Task: estimate the r2SCAN+rVV10 result for hexagonal V2AlC(0001) grown on trigonal IrGe4(0001).
Answer: ideal work of separation (W_sep) 3.96 J m-2, shortest interatomic distance across the interface 2.41 angstrom and ΔΦ (V2AlC relative to IrGe4) 0.253 eV

Task: estimate the r2SCAN+rVV10 result for Cr(110)/Ta-terminated Ta2B(001) (remark: this method failed its lab check).
Answer: separation work 4.49 J m-2, work of adhesion (capped at twice the metal surface energy) 4.49 J m-2 and wetting angle 64 deg

Task: estimate the r2SCAN+rVV10 result for Pm-3m ScPd3(100) on Im-3m Cr(100).
Answer: ideal work of separation (W_sep) 3.21 J m-2, shortest interatomic distance across the interface 2.51 angstrom and ΔΦ (ScPd3 relative to Cr) 0.92 eV

Task: estimate the r2SCAN+rVV10 result for rhombohedral TlSbTe2(0001) grown on monoclinic GdNbO4(22-1).
Answer: ideal work of separation (W_sep) 0.375 J m-2, shortest interatomic distance across the interface 2.59 angstrom and interface dipole potential step ΔV -0.421 eV

Q: What does r2SCAN+rVV10 give for cubic RuSi(100) grown on rhombohedral AgInO2(01-12)?
A: The ideal work of separation (W_sep) is 1.95 J m-2, the shortest interatomic distance across the interface is 1.69 angstrom and the interface dipole potential step ΔV is 0.0388 eV.

Q: What does r2SCAN+rVV10 give for Fm-3m TiN(100) on R-3m Sb(0001)?
A: The ideal work of separation (W_sep) is 0.64 J m-2, the shortest interatomic distance across the interface is 3.03 angstrom and the ΔΦ (TiN relative to Sb) is -1.42 eV.

Task: estimate the r2SCAN+rVV10 result for monoclinic MgGeO3(11-1) grown on orthorhombic Cu2CdGeS4(010).
Answer: ideal work of separation (W_sep) 0.646 J m-2, shortest interatomic distance across the interface 1.96 angstrom and interface dipole potential step ΔV 1.43 eV

Task: estimate the r2SCAN+rVV10 result for Ir(001)/Ca-terminated CaZrO3(010) (remark: this method failed a lab check: a work of adhesion's change between two substrates).
Answer: separation work 1.49 J m-2, work of adhesion (capped at twice the metal surface energy) 1.49 J m-2 and wetting angle 126 deg

Task: estimate the r2SCAN+rVV10 result for tetragonal CoSn2(110) grown on orthorhombic BaSi2O5(100) (remark: this method failed a lab check: work of separation).
Answer: ideal work of separation (W_sep) 0.48 J m-2

Task: estimate the r2SCAN+rVV10 result for cubic Mg2Si(110) grown on rhombohedral CaCN2(01-12).
Answer: ideal work of separation (W_sep) 0.744 J m-2, shortest interatomic distance across the interface 2.18 angstrom and interface dipole potential step ΔV 1.43 eV

Task: estimate the r2SCAN+rVV10 result for cubic GaP(110) grown on cubic ZnAl2O4(110).
Answer: ideal work of separation (W_sep) 1.23 J m-2, shortest interatomic distance across the interface 1.92 angstrom and interface dipole potential step ΔV 0.302 eV

Task: estimate the r2SCAN+rVV10 result for cubic ScS(100) grown on orthorhombic TaB(111).
Answer: ideal work of separation (W_sep) 2.43 J m-2, shortest interatomic distance across the interface 2.29 angstrom and ΔΦ (ScS relative to TaB) -1.58 eV

Q: What does r2SCAN+rVV10 give for Fm-3m Ir2P(100) on P63/mmc Ru(10-10)?
A: The ideal work of separation (W_sep) is 5.59 J m-2, the shortest interatomic distance across the interface is 2.54 angstrom and the ΔΦ (Ir2P relative to Ru) is 0.50 eV.

Q: What does r2SCAN+rVV10 give for cubic LiAlGe(110) grown on hexagonal Ba4Ta2O9(10-10)?
A: The ideal work of separation (W_sep) is 0.78 J m-2, the shortest interatomic distance across the interface is 1.81 angstrom and the interface dipole potential step ΔV is 2.57 eV.

Q: What does r2SCAN+rVV10 give for R-3m RbNdO2(0001) on R-3m Bi2Se3(0001)?
A: The ideal work of separation (W_sep) is 0.36 J m-2, the shortest interatomic distance across the interface is 3.50 angstrom and the interface dipole potential step ΔV is -2.93 eV.

Q: What does r2SCAN+rVV10 give for tetragonal Sn(110) grown on cubic HoRh(111)?
A: The ideal work of separation (W_sep) is 3.11 J m-2, the shortest interatomic distance across the interface is 2.62 angstrom and the ΔΦ (Sn relative to HoRh) is 0.542 eV.